According to DFT-r2SCAN, InAuS2 (P6_3/mmc) has a bulk modulus K of 69 GPa.
At the DFT-r2SCAN level, La2BaO2 (I4/mmm) shows a cell volume per atom of 34.7 Å3/atom.
At the r2SCAN+rVV10 level, C4H14N2O11S2U (C2/c) shows an electron DOS effective mass of 42 m₀, an electron effective density of states (Nc) at room temperature of 6.8e+21 cm^-3, an energy distance from the lowest conduction band to the next of 0.00 eV, an effective mass of a hole (m*_h) of 13 m₀, an effective hole mass for density of states calculations of 11 m₀ and an effective valence band density of states (300 K) of 8.9e+20 cm^-3.
According to r2SCAN+rVV10, C2H18N8O8P2 (P-1) has a bulk modulus divided by modulus of rigidity of 1.76, a P-wave velocity V_P of 4.33 km s⁻¹, a transverse sound velocity of 2.46 km s⁻¹, a mean sound speed of 2.74 km s⁻¹, a Debye temperature θ_D of 400 K and a κ_min of 1.2 W m-1 K-1.